DFT results

Task: estimate the r²SCAN+U result for Ni₅GeO₁₀B₂ (Pnma).
Answer: M_tot 0.00 μB per formula unit

Task: estimate the DFT-r2SCAN result for IrBH (Pmmm).
Answer: magnetic moment per formula unit 0.00 μB

Task: estimate the DFT-r2SCAN result for Sn₃Cd₅Rh₈ (Pm3̄m).
Answer: magnetic moment 0.00 μB per formula unit

Task: estimate the r²SCAN+rVV10 result for SbSe₂ (C2/m).
Answer: net moment per formula unit 0.00 μB

Q: What does DFT-PBE give for MoCoB (Pnma)?
A: The total spin moment is 0.00 μB per formula unit.

Task: estimate the DFT-r2SCAN result for SnHfZn₂N₄ (P2₁).
Answer: net moment per formula unit 0.00 μB

Task: estimate the DFT-r2SCAN result for Cu₂BaS₂ (C2/m).
Answer: net moment m per formula unit 0.00 μB

Task: estimate the DFT-r2SCAN result for Sn₂CuNi (P3̄m1).
Answer: total spin moment 0.00 μB per formula unit

Task: estimate the DFT-r2SCAN result for AuY₁₁F₃₆ (P1).
Answer: magnetic moment 0.00 μB/formula unit

Task: estimate the DFT-HSE06 result for Ru₂CeAs₂ (I4/mmm) (remark: another spin order may be lower).
Answer: total magnetic moment per formula unit 0.89 μB

Q: What does DFT-r2SCAN give for NaF (Cmcm)?
A: The net moment m per formula unit is 0.00 μB.

Task: estimate the r²SCAN+U result for Fe₅Nd₃O₁₂ garnet (remark: 4f moments left out).
Answer: total spin moment per formula unit 5.0 μB

Task: estimate the DFT-HSE06 result for Fr2MoCuI6 (Fm-3m) (remark: not the ground state).
Answer: net magnetic moment 3.0 μB/formula unit

Q: What does r²SCAN+D4 give for C₄O₂N₄S₂ (C2/m)?
A: The total spin moment per formula unit is 0.00 μB.

Task: estimate the DFT-r2SCAN result for Nb₂Hf₅C₆O₂ (R3̄m).
Answer: magnetic moment per formula unit 0.00 μB

Q: What does DFT-r2SCAN give for NiKAsO₄ (R3̄)?
A: The total spin moment per formula unit is 0.00 μB.